1. ErGa4 (Imma, No. 74): r²SCAN cell volume V (20 atoms) 364.6 Å³
2. Ni2In-type SrF2 (P63/mmc): r²SCAN volume of the conventional unit cell 83.88 Å³, number of formula units Z 2
3. SrMgAg (Pnma, No. 62): GGA-PBE conventional cell volume 339.5 Å³, number of atoms in the cell 12
4. Ga2Si5O13 (C2/c): r2SCAN+rVV10 cell volume 653.6 Å³, number of atoms in the cell 80, volume per atom 8.170 Å³
5. KPbSnBr6 (P-31c, No. 163): r2SCAN+rVV10 cell volume V 655.7 Å³, number of formula units Z 2, volume per atom 36.43 Å³
6. Pb2ZrTiO6 (PZT 50/50) (P4/mmm, No. 123): SevenNet-0 (machine-learned potential) conventional cell volume (10 atoms) 138.0 Å³
7. LiNbOsPb (F-43m, No. 216): HSE03 cell volume V (Z = 4) 260.8 Å³
8. brookite titanium dioxide (Pbca, No. 61): GGA-PBE unit-cell volume (Z = 8) 264.4 Å³
9. RuPb2 (I4/mcm, No. 140): LDA cell volume V (12 atoms) 254.7 Å³
10. PdAl2 (I4/mmm, No. 139): GGA-PBEsol cell volume 89.13 Å³, number of formula units Z 2
11. seifertite (SiO2) (Pbcn): r²SCAN unit cell volume (12 atoms) 91.82 Å³, volume per atom 7.652 Å³
12. NiZnTe2 (R3m, No. 160): MACE-MPA-0 (machine-learned potential) volume of the unit cell (hexagonal axes) 317.5 Å³, number of formula units Z 3
13. Pb5SnTe6 (C2/m, No. 12): HSE unit cell volume 820.8 Å³, number of formula units Z 2, volume per atom 34.20 Å³
14. HfNb4O8 (Cmce, No. 64): HSE unit cell volume 631.8 Å³, number of formula units Z 4
15. Cs3Sb2I9 (cesium antimony iodide) (P-3m1, No. 164): r2SCAN+rVV10 unit cell volume (Z = 1) 631.8 Å³, volume per atom 45.13 Å³
16. GeSiO4 (F-43m, No. 216): MACE-MPA-0 (machine-learned potential) volume of the unit cell 460.4 Å³, number of atoms in the cell 24
17. WMoSi4 (Cmmm, No. 65): PET-MAD-S 1.6 (machine-learned potential) cell volume 159.5 Å³, number of formula units Z 2
18. Sn3Ge2Si3 (P3m1): GGA-PBEsol volume of the conventional unit cell 205.7 Å³, number of formula units Z 1
19. LaTi2Ga4 (I4/mmm): r²SCAN cell volume V 263.5 Å³, number of formula units Z 2
20. Ru2MoAl7Co (Cm): HSE unit-cell volume 309.2 Å³, number of formula units Z 2
21. Bi2ScAlO6 (P4/mmm, No. 123): SevenNet-l3i5 (machine-learned potential) conventional cell volume 122.0 Å³, number of atoms in the cell 10
22. KNdTi2O6 (Amm2, No. 38): r²SCAN cell volume 307.8 Å³, number of formula units Z 2
23. spinel Zn2SnO4 (Fd-3m): MACE-MPA-0 (machine-learned potential) unit-cell volume (Z = 8) 670.1 Å³, volume per atom 11.97 Å³
24. KCuO2 (potassium cuprate(III)) (Cmcm, No. 63): r2SCAN+U volume of the conventional unit cell 312.8 Å³, number of atoms in the cell 16, volume per atom 19.55 Å³